First-principles data

We ran r2SCAN on Ca2B2O5 (P212121) and found that its low-frequency dielectric constant is 7.4. When NaBiSnB12C7N12H16 (P1, no. 1) is calculated with r²SCAN+rVV10, the density is 2.50 g/cc, the ΔE vs. competing phases is 34 meV/atom and the cohesion energy is 5.38 eV/atom. We ran HSE06 on AlCdLa2 (P4/mmm, no. 123) (on the lattice of La2InCd) and found that its density of states N(E) averaged over approximately E_F ± 0.2 eV is 0.518 states/eV per atom and its ⟨v_F⟩ is 3.694 10⁵ m/s. We ran LDA on Xe (Fm-3m, no. 225) and found that its theoretical band gap is 5.85 eV. When Xe (solid, Fm-3m) is measured, the band gap is 9.33 eV. We ran r2SCAN on ordered CuGeAs0.5P1.5 (C2, no. 5) (at 300 K) (remark: metallic, and in good metals electrons carry most of the heat; the lattice part leaves out scattering by electrons, so may be too high) and found that its lattice thermal conductivity κ_L of an individual 100 nm crystallite along the a axis is 7.3 W/(m K), its lattice contribution to the thermal conductivity along b within one grain of size 100 nm is 5.6 W/(m K) and its grain-interior phonon thermal conductivity parallel to c at 100 nm grain size is 7.0 W/(m K). When BeTe4Zn3 (P3m1, no. 156) is calculated with r2SCAN, the V/N is 27.1 Å³ per atom. When Bi2MgCoO6 (P21/c) is calculated with HSE06, the theoretical E_g (one spin channel) is 2.97 eV. When C32H32N2O4S4 (P-1, no. 2) is calculated with r²SCAN + spin-orbit coupling, the electronic band gap at the r2SCAN+SOC level is 1.32 eV. When a 2D form of CaI2 (R-3m, no. 166) (4 layers) is calculated with r²SCAN+D3(BJ), the cleavage energy E_cl is 0.17 J/m². We ran HISS on Ca substituting for Ni (Ca_Ni) in L12 Ni3Sn (Pm-3m, no. 221) (4.17% Ca) and found that its density of states N(E) averaged over approximately E_F ± 0.4 eV is 0.274 states/eV per atom. We ran r²SCAN+rVV10 on C6H10N8O8Zn3 (P2_1/c, no. 14) and found that its theoretical smallest direct band-gap energy E_g,dir is 4.70 eV. When H in an interstitial position (H_i) in As2Bi4S3 (P-3m1, no. 164) is calculated with the study of a defect in HSE06 (with r²SCAN+rVV10's lattice and size correction), the HSE06 defect formation energy of interstitial hydrogen in the +1 charge state (Fermi level at the VBM, H2 gas reservoir) is 0.00 eV.